According to r2SCAN+rVV10, BaSb [P-6m2] has a Ba-projected mean phonon frequency of 82 cm-1 and a Sb-projected mean phonon frequency of 90 cm-1.